| formula | symmetry | method | result |
|---|---|---|---|
| LuZrZn6 | P-6m2, hexagonal | r2SCAN meta-GGA | volume of the conventional unit cell (8 atoms) 132.4 Å³; volume per atom 16.55 Å³ |
| HfGeSi2O8 | P2, monoclinic | DFT (PBE) | volume of the conventional unit cell 127.3 Å³; number of formula units Z 1; volume per atom 10.61 Å³ |
| HfSe | P-6m2 | DFT (PBEsol) | volume of the conventional unit cell (Z = 1) 37.57 Å³; volume per atom 18.79 Å³ |
| Y4Ge2Br3Cl | Cm | HSE06+D3(BJ) | volume of the conventional unit cell (20 atoms) 543.4 Å³ |
| Ni2SnO4 | Fd-3m, cubic | r2SCAN+U+rVV10 | volume of the conventional unit cell 619.4 Å³; number of formula units Z 8 |
| Fe2CoNi | P4/mmm | EAM (force field) | volume of the conventional unit cell (Z = 1) 45.81 Å³ |
| GePdO2 | Imma, orthorhombic | r2SCAN meta-GGA | volume of the conventional unit cell (Z = 4) 212.3 Å³ |
| YScCdAg | F-43m, cubic | PET-OMat-S (machine-learned potential) | volume of the conventional unit cell (Z = 4) 373.2 Å³ |